{"compound": "c-In2O3", "system": "+1.2% (001) biaxial strain", "method": "r2SCAN", "static dielectric constant": 10.8}
{"compound": "PbMg2O3", "space_group": "Immm", "method": "HSE06", "calculated band gap [eV]": 2.71}
{"compound": "AgBSe2", "space_group": "#2", "method": "r2SCAN+rVV10 shifted to the HSE06 gap", "refractive index at 589 nm (at 54° from a)": 2.36, "refractive index at 589 nm (at 20° from c)": 2.47, "refractive index at 589 nm (at 30° from b)": 3.07}
{"compound": "Ga2InCeI6", "space_group": "#146", "method": "r2SCAN+U shifted to the HSE06 gap", "refractive index at 589 nm (across c)": 2.24, "refractive index at 589 nm (along c)": 2.23}
{"compound": "amorphous In0.53Ga0.18Zn0.15Sn0.14O1.5", "method": "r2SCAN+rVV10", "remark": "a learned potential made the glass; this method failed its lab check; its conductivities tend to be low", "Allen-Feldman thermal conductivity at 300 K [W/(m K)]": 0.815, "thermal diffusivity at 300 K [mm²/s]": 0.320}
{"compound": "In4ZnAu3Sr2", "space_group": "#115", "method": "r2SCAN", "width of hyperbolic range [eV]": 0.00, "mean interband ε2 from 800 to 2500 nm": 26}
{"compound": "cuprite Cu2O", "system": "migration of the nitrogen interstitial, q=+1, unpaired electrons: 2", "method": "RPA+ on HSE06's orbitals", "remark": "In earlier runs, with structures that HSE06 relaxed itself, its barrier was 1.04 eV, so r2SCAN's may not suit this or the later methods; The program warned of lost_moment; this method missed its lab check", "migration barrier (in all three dimensions) [eV]": 0.88}
{"compound": "Ti2MgO5", "space_group": "#15", "method": "r2SCAN", "mean Bader charge (Mg) [e]": 1.77, "mean Bader charge (Ti) [e]": 2.33, "mean Bader charge (O) [e]": -1.29}
{"compound": "In2Ga2As3P", "space_group": "R3m", "method": "vdW-DF-cx", "remark": "doubtful: it includes the strain energy of another functional's geometry", "formation energy [eV/atom]": -0.10}
{"compound": "ScF3(110) (Pm-3m)/KPrO2(0001) (R-3m) heterostructure", "method": "r2SCAN+rVV10 with HSE06 band edges", "remark": "4f levels left out", "valence offset (film less substrate) [eV]": -7.32, "conduction offset (film less substrate) [eV]": -3.55}
{"compound": "CdLiRbO2", "space_group": "#12", "system": "+3% (001) biaxial strain", "method": "PBEsol", "lowest optical phonon at the zone centre (negative if imaginary) [cm⁻¹]": 51.51}
{"compound": "ZnCd2O3", "space_group": "#44", "system": "Na_Cd", "method": "the study of a defect (r2SCAN, against HSE06's band edges, with one trapped carrier's self-interaction removed)", "defect's formation energy in mid-gap, under the growth that favours it [eV]": 1.18}